Task: estimate the r2SCAN+rVV10 result for Ga5SbTe2 (I-42m, No. 121).
Answer: mean atomic volume 28.1 Å³/atom

Task: estimate the PBEsol result for WTi3N4 (Pmm2).
Answer: mean atomic volume 9.6 Å³/atom

Task: estimate the r2SCAN result for Rh2FeSi (P4/mmm, No. 123).
Answer: mean atomic volume 13.0 Å³/atom

Q: What does r2SCAN give for La6Pd2Ag (P-31m)?
A: The mean atomic volume is 35.4 Å³/atom.